DFT results

Formula  Space group  Method  Result
KHoTi2O6  Pbcm, #57  r²SCAN  unit cell volume (Z = 4) 460.4 Å³
Sn5C3  Pmm2, #25  PET-MAD-S 1.6 (machine-learned potential)  unit cell volume 156.4 Å³; number of atoms in the cell 8; volume per atom 19.55 Å³
ZrTi3N2  Amm2, #38  vdW-DF  volume of the conventional unit cell 165.4 Å³; number of formula units Z 2
TaRu2Co  P4/mmm, #123  GGA-PBE  volume of the conventional unit cell 55.68 Å³; number of formula units Z 1